Simulation summary

r2SCAN+rVV10 gives La6US12 in R-3, No. 148 an enthalpy of formation of -2.26 eV/atom.